Formula; Space group; Theory; Total DOS at the Fermi energy calculated with SOC [per eV per atom]
orthorhombic Ir2In2Ga; No. 71; r2SCAN meta-GGA; 0.35